Simulation summary

Q: What does r²SCAN+rVV10 give for LaAsSe (space group C2/m)?
A: The energy to release solid Se is 1.77 eV per Se atom.

Task: estimate the r²SCAN with HSE06 band edges result for the H_i defect in stannite HgCu2GeS4 (at the chemical potential limit most favorable to the defect).
Answer: formation energy in the +1 charge state with the Fermi level at the valence band maximum 0.80 eV, formation energy in the 0 charge state with the Fermi level at the valence band maximum 1.88 eV and formation energy in the -1 charge state with the Fermi level at the valence band maximum 3.10 eV